Simulation summary

TbTeBr in Pnma by a learned potential, Reuss's bound at 300 K, on a structure that the potential relaxed and DFT didn't -> bulk modulus in the Reuss approximation at room temperature computed with a machine-learned force field 62.5 GPa
MoZn9 in R-3m by a learned potential, Reuss's bound at 300 K, on a structure that the potential relaxed and DFT didn't -> bulk modulus in the Reuss approximation at room temperature computed with a machine-learned force field 95.4 GPa
LiAuSn in Pnma by a learned potential, Reuss's bound at 300 K, on a structure that the potential relaxed and DFT didn't -> bulk modulus in the Reuss approximation at room temperature computed with a machine-learned force field 58.6 GPa